Mg3ZnO4 in Pm-3m / PBEsol / cell volume V: 75.68 Å³ / number of formula units Z: 1 / volume per atom: 9.460 Å³
Fe3V5 in Cmmm / r²SCAN (remark: doubtful: the cells may be in different spin or electronic states, so their differences needn't come from the stated change) / cell volume V: 204.1 Å³ / number of formula units Z: 2
ZrHf3Se8 in C2/m / PET-OMat-S+D3(BJ) (machine-learned potential) / cell volume V: 584.1 Å³ / number of formula units Z: 2 / volume per atom: 24.34 Å³
RuCu2O3 in C2/m / r²SCAN / cell volume V: 270.5 Å³ / number of formula units Z: 4 / volume per atom: 11.27 Å³
FeSrO2 in P4/mmm / WC / cell volume V (Z = 1): 51.94 Å³
Zn3CdSe3Te in P3m1 / PBEsol / cell volume V: 200.3 Å³ / number of atoms in the cell: 8
Zn2Mn6BN in Fm-3m / r²SCAN / cell volume V: 512.8 Å³ / number of atoms in the cell: 40
Th4N2Bi2SO in C222 / MACE-MPA-0 (machine-learned potential) / cell volume V: 462.4 Å³ / number of atoms in the cell: 20 / volume per atom: 23.12 Å³
tin disulfide (SnS2) in Fd-3m / SevenNet-l3i5 (machine-learned potential) / cell volume V (Z = 16): 1171 Å³
germanium disulfide (GeS2) in Pna21 / PBEsol / cell volume V: 277.9 Å³ / number of atoms in the cell: 12 / volume per atom: 23.16 Å³
iron monoboride (FeB) in Cmcm / PBEsol / cell volume V (Z = 4): 61.98 Å³ / volume per atom: 7.748 Å³
Zn3SeTe2 in Imm2 / Stillinger-Weber (force field) / cell volume V (12 atoms): 317.3 Å³ / volume per atom: 26.44 Å³
Al3Mo4Tb2B6 in R-3m / PBE / cell volume V (hexagonal axes, Z = 3): 589.5 Å³
Ni2Pd2GeSi3 in Pm / SevenNet-l3i5 (machine-learned potential) / cell volume V (8 atoms): 112.4 Å³ / volume per atom: 14.05 Å³
hafnium ditelluride (HfTe2) in P63mc / optB88-vdW / cell volume V: 193.0 Å³ / number of atoms in the cell: 6 / volume per atom: 32.16 Å³
WNbO5 in I4mm / LDA / cell volume V: 252.2 Å³ / number of formula units Z: 2 / volume per atom: 18.02 Å³
RhFe3 in P4/mmm / r²SCAN / cell volume V: 50.28 Å³ / number of atoms in the cell: 4
MoZrN2 in P-3m1 / PBEsol / cell volume V (Z = 1): 43.41 Å³
Al2In2P3As in Amm2 / PET-OMAD-S (machine-learned potential) / cell volume V: 374.2 Å³ / number of formula units Z: 2
Au5Mn in Cmmm / HSE03 / cell volume V: 209.1 Å³ / number of atoms in the cell: 12 / volume per atom: 17.43 Å³
HfTi3 in Cmcm / PBEsol / cell volume V: 288.0 Å³ / number of formula units Z: 4 / volume per atom: 18.00 Å³
K2Cr5S8 in R-3m / PBE / cell volume V (hexagonal axes, 45 atoms): 951.3 Å³
CrMg5S6 in C2/m / r²SCAN / cell volume V (24 atoms): 419.8 Å³ / volume per atom: 17.49 Å³
Hg4SnSeTe4 in Imm2 / HSE06 / cell volume V (Z = 2): 720.8 Å³ / volume per atom: 36.04 Å³
PdCo3Ca2Ge2P2 in C2 / PET-OMat-S (machine-learned potential) / cell volume V (20 atoms): 319.2 Å³
InZnScO4 in R3m / LDA / cell volume V (hexagonal axes): 257.7 Å³ / number of formula units Z: 3
kappa-AlFe3C in Pm-3m / WC / cell volume V (Z = 1): 51.65 Å³
ZnCd3Se4 in P-43m / PBEsol / cell volume V: 213.3 Å³ / number of formula units Z: 1
CuGe2Sb2 in P3 / r2SCAN+rVV10 / cell volume V (Z = 16): 1915 Å³
Zn8SeTe7 in Fmm2 / MACE-MPA-0 (machine-learned potential) / cell volume V: 1857 Å³ / number of formula units Z: 4
LiBSe2 in Cm / AM05 (remark: doubtful: it relaxed to a cell whose proportions differ from the given one's by over 8%) / cell volume V: 176.8 Å³ / number of formula units Z: 2
SnIn5Ni6 in R32 / BEEF-vdW / cell volume V (hexagonal axes, Z = 3): 660.8 Å³